Calculated properties

Calculations on CsScCl3 in P63/mmc with GGA-PBE yield a cell volume (Z = 2) of 305.0 Å³.
Calculations on Ru2Ni in P-62m with r²SCAN yield a cell volume of 75.60 Å³ and a number of atoms in the cell of 6.
With MACE-MPA-0 (machine-learned potential), we obtain for Mo3Ni in Cmmm a cell volume (Z = 2) of 116.5 Å³.
With r²SCAN, we obtain for Co2NiGe2 in R3m a cell volume (hexagonal axes) of 176.5 Å³ and a number of atoms in the cell of 15.
With LDA, we obtain for Ba2NF in R-3m a cell volume (hexagonal axes) of 259.0 Å³ and a number of formula units Z of 3.
With rev-vdW-DF2, we obtain for Pb4SnS3Te2 in R3m a cell volume (hexagonal axes) of 872.0 Å³ and a number of formula units Z of 3.
With GGA-PBE, we obtain for MnSi12C2 in Imma a cell volume of 878.4 Å³, a number of formula units Z of 4 and a volume per atom of 14.64 Å³.
Calculations on TiTa in Cmmm with PET-MAD-S 1.6 (machine-learned potential) (remark: doubtful: it relaxed to a cell whose proportions differ from the given one's by over 8%) yield a cell volume of 70.57 Å³ and a number of formula units Z of 2.